First-principles data

TaPdPt (Ama2) by r2SCAN → electric field gradient asymmetry η at the tantalum nucleus 0.01, EFG Vzz (Pd) -5.04 ×10²¹ V/m², electric field gradient asymmetry η at the palladium nucleus 0.03
NbPtAu (Cmcm) by r2SCAN → electric field gradient asymmetry η at the niobium nucleus 0.77
TiTaMoRu (P4mm) by r2SCAN → electric field gradient asymmetry η at the molybdenum nucleus 0.00, Mo NQCC (absolute value) 3.06 MHz, highest ν_NQR(Mo) 0.918 MHz, EFG Vzz (Ru) -5.60 ×10²¹ V/m², electric field gradient asymmetry η at the ruthenium nucleus 0.00, Ru NQCC (absolute value) 62.3 MHz
Cs2LiCo(CN)6 (Fm-3m) by r2SCAN → electric field gradient asymmetry η at the nitrogen nucleus 0.00, N NQCC (absolute value) 3.85 MHz, highest ν_NQR(N) 2.89 MHz
Ba2Sr2In (I4/mmm) by r2SCAN → electric field gradient asymmetry η at the barium nucleus 0.00, electric field gradient asymmetry η at the strontium nucleus 0.00, electric field gradient asymmetry η at the indium nucleus 0.00
Ag2PbAuBr8 (P2/m) by r2SCAN+rVV10 → electric field gradient asymmetry η at the silver nucleus 0.43, EFG Vzz (Pb) -10.8 ×10²¹ V/m², electric field gradient asymmetry η at the lead nucleus 0.76
Y6MgZn (I4/mmm) by r2SCAN → electric field gradient asymmetry η at the zinc nucleus 0.00
BaSr2LaIr (P4/mmm) by r2SCAN → electric field gradient asymmetry η at the lanthanum nucleus 0.00, La NQCC (absolute value) 43.9 MHz, highest ν_NQR(La) 9.40 MHz
LiBa4Pa3S12 (Im-3m) by r2SCAN+rVV10 → electric field gradient asymmetry η at the protactinium nucleus 0.00
Li2PdH2 (I4/mmm) by r2SCAN → electric field gradient asymmetry η at the hydrogen nucleus 0.00, H NQCC (absolute value) 0.067 MHz, highest ν_NQR(H) 0.051 MHz
V6RhSn (Pm-3) by r2SCAN → electric field gradient asymmetry η at the tin nucleus 0.00
W5RhIr6 (Immm) by r2SCAN → electric field gradient asymmetry η at the rhodium nucleus 0.96
NaIn(CO3)2 (R-3) by r2SCAN → electric field gradient asymmetry η at the carbon nucleus 0.00, EFG Vzz (O) 12.6 ×10²¹ V/m², electric field gradient asymmetry η at the oxygen nucleus 0.91, O NQCC (absolute value) 7.82 MHz, highest ν_NQR(O) 2.10 MHz
LaZn3Ti4O12 (Im-3) by r2SCAN+U → electric field gradient asymmetry η at the titanium nucleus 0.00, Ti NQCC (absolute value) 11.9 MHz, highest ν_NQR(Ti) 2.55 MHz, EFG Vzz (O) -2.11 ×10²¹ V/m², electric field gradient asymmetry η at the oxygen nucleus 0.69, O NQCC (absolute value) 1.31 MHz
cadmium thioindate (Fd-3m) by r2SCAN → electric field gradient asymmetry η at the sulfur nucleus 0.00, S NQCC (absolute value) 3.67 MHz, highest ν_NQR(S) 1.84 MHz
LaZrPt (P4/nmm) by r2SCAN → electric field gradient asymmetry η at the lanthanum nucleus 0.00, EFG Vzz (Zr) 5.52 ×10²¹ V/m², electric field gradient asymmetry η at the zirconium nucleus 0.00
ordered In0.75Al0.25As (P-43m) by r2SCAN+rVV10 → electric field gradient asymmetry η at the arsenic nucleus 0.00, As NQCC (absolute value) 15.8 MHz, highest ν_NQR(As) 7.91 MHz